YB4 (P4/mbm); r2SCAN; worst-axis ρ_0λ: 40.2 ×10⁻¹⁶ Ω m²
Cs2BaU2O7 (I4/mmm); r²SCAN+U; magnitude of m_s(U) with SOC: 0.80 Bohr magnetons
sodium trititanate (P2_1/m, monoclinic); r2SCAN; incompressibility: 105 GPa
Sr2B2O5 (Immm); r²SCAN with spin–orbit coupling; valence-band spin-splitting energy: 0.00 meV; valence-band linear Rashba/Dresselhaus spin-splitting coefficient: 0.00 eV Å; conduction band spin-splitting energy: 0.00 meV; conduction-band spin-splitting coefficient α: 0.00 eV Å
TlLiHPO3 (C2, monoclinic), substitutional fluorine on the oxygen site, Wyckoff 4c, x = 0.14, y = 0.19, z = 0.27; HSE06; E(-/+) - E_VBM: 3.64 eV; E_CBM - E(-/+): 1.50 eV
Mg5Ag6Ge (Immm); r2SCAN; Ag 4d partial density of states at the Fermi level per eV per Ag atom: 0.028; Ge 4s partial density of states at the Fermi level per eV per Ge atom: 0.072; Ge 4p partial density of states at the Fermi level per eV per Ge atom: 0.41
Cd3BeS2Te2 (Fmm2, orthorhombic); r2SCAN; wavenumber of the lowest-lying optical phonon at the Brillouin zone centre (negative if imaginary): 46.78 cm-1
amorphous Si80Sr20 oxynitride with 17% N; a learned potential; mass density: 2.884 g/cc; total atom concentration: 70.001 atoms/nm³; mean coordination of the cations: 4.557